Calculated properties

At the HSE06 hybrid DFT level, H at the O position in a-GeO2 (remark: this method failed its lab check; a learned potential made the glass) shows a std. dev. of the +1/0 charge transition level (above VBM, over sites) of 0.55 eV, a std. dev. of the 0/-1 charge transition level (above VBM, over sites) of 0.15 eV and a std. dev. of the +1/-1 charge transition level (above VBM, over sites) of 0.27 eV.
At the HSE06 hybrid DFT level, C at the O position in a-SnO2 (remark: this method failed its lab check; a learned potential made the glass; only 2 of 6 sites gave a value) shows a std. dev. of the +2/+1 charge transition level (above VBM, over sites) of 0.03 eV, a std. dev. of the +1/0 charge transition level (above VBM, over sites) of 0.08 eV, a std. dev. of the -1/-2 charge transition level (above VBM, over sites) of 0.41 eV and a std. dev. of the 0/-2 charge transition level (above VBM, over sites) of 0.12 eV.
At the HSE06 hybrid DFT level, Se at the O position in a-Ta2O5 (remark: this method failed its lab check; a learned potential made the glass) shows a std. dev. of the +2/+1 charge transition level (above VBM, over sites) of 0.66 eV, a std. dev. of the +1/0 charge transition level (above VBM, over sites) of 0.41 eV, a std. dev. of the 0/-1 charge transition level (above VBM, over sites) of 0.18 eV and a std. dev. of the +2/0 charge transition level (above VBM, over sites) of 0.46 eV.
According to HSE06 hybrid DFT, O on N's site in amorphous Al3O3N (remark: this method failed its lab check in oxides; a learned potential made the glass; the carrier often lies away from the defect) has a std. dev. of the +1/0 charge transition level (above VBM, over sites) of 0.32 eV, a std. dev. of the 0/-1 charge transition level (above VBM, over sites) of 0.28 eV and a std. dev. of the +1/-1 charge transition level (above VBM, over sites) of 0.25 eV.
At the HSE06 hybrid DFT level, vanadium at the Zr position in a-ZrO2 (remark: this method failed its lab check; a learned potential made the glass) shows a std. dev. of the +1/0 charge transition level (above VBM, over sites) of 0.48 eV, a std. dev. of the 0/-1 charge transition level (above VBM, over sites) of 0.27 eV and a std. dev. of the -1/-2 charge transition level (above VBM, over sites) of 0.32 eV.
According to HSE06 hybrid DFT, Si at the O position in a-InGaZnO4 (remark: this method failed its lab check; a learned potential made the glass; only 2 of 6 sites gave a value) has a std. dev. of the +1/0 charge transition level (above VBM, over sites) of 0.54 eV.
At the HSE06 hybrid DFT level, As on O's site in amorphous Si2N2O (remark: this method failed its lab check in oxides; a learned potential made the glass) shows a std. dev. of the +1/0 charge transition level (above VBM, over sites) of 0.59 eV, a std. dev. of the 0/-1 charge transition level (above VBM, over sites) of 0.54 eV and a std. dev. of the +1/-1 charge transition level (above VBM, over sites) of 0.53 eV.
At the HSE06 hybrid DFT level, interstitial Pt in amorphous Si3N4 (remark: this method failed its lab check in oxides; a learned potential made the glass) shows a std. dev. of the +2/+1 charge transition level (above VBM, over sites) of 0.42 eV, a std. dev. of the +1/0 charge transition level (above VBM, over sites) of 0.35 eV, a std. dev. of the 0/-1 charge transition level (above VBM, over sites) of 0.35 eV and a std. dev. of the +2/0 charge transition level (above VBM, over sites) of 0.14 eV.
According to HSE06 hybrid DFT, Cl in an interstitial position in a-TiO2 (remark: this method failed its lab check; a learned potential made the glass) has a std. dev. of the +1/0 charge transition level (above VBM, over sites) of 0.32 eV, a std. dev. of the 0/-1 charge transition level (above VBM, over sites) of 0.39 eV and a std. dev. of the +1/-1 charge transition level (above VBM, over sites) of 0.33 eV.
At the HSE06 hybrid DFT level, V on Si's site in amorphous SiO2 (remark: this method failed its lab check; a learned potential made the glass; HSE06 spreads holes too much in silica; often metastable) shows a std. dev. of the -1/-2 charge transition level (above VBM, over sites) of 0.36 eV.
At the HSE06 hybrid DFT level, Sb at the Si position in a-ZrSiO4 (remark: this method failed its lab check; a learned potential made the glass) shows a std. dev. of the +1/0 charge transition level (above VBM, over sites) of 0.27 eV, a std. dev. of the 0/-1 charge transition level (above VBM, over sites) of 0.22 eV and a std. dev. of the +1/-1 charge transition level (above VBM, over sites) of 0.23 eV.
According to HSE06 hybrid DFT, H on O's site in amorphous Zr2Al2O7 (remark: this method failed its lab check; a learned potential made the glass; the carrier often lies away from the defect) has a std. dev. of the +1/0 charge transition level (above VBM, over sites) of 0.09 eV, a std. dev. of the 0/-1 charge transition level (above VBM, over sites) of 0.32 eV and a std. dev. of the +1/-1 charge transition level (above VBM, over sites) of 0.20 eV.